Computed values

Formula, Symmetry, Method, Hyperbolic bandwidth [eV], Average interband dielectric loss factor ε″ over the 800–2500 nm band
AgPt2Mg5, Pbam, r2SCAN, 0.00, 59